First-principles data

At the r²SCAN level, tetragonal Ti4WAu3 (P4/mmm) shows a ⟨ε2^inter⟩ (800–2500 nm) of 35.
According to r²SCAN, Rh2Zn4GeSi (P-6m2) has a ⟨ε2^inter⟩ (800–2500 nm) of 12.
According to r²SCAN, monoclinic ScPd4Cu (C2/m) has a ⟨ε2^inter⟩ (800–2500 nm) of 29.
According to r²SCAN, tetragonal ScNiIrSi3 (I4/mmm) has a ⟨ε2^inter⟩ (800–2500 nm) of 30.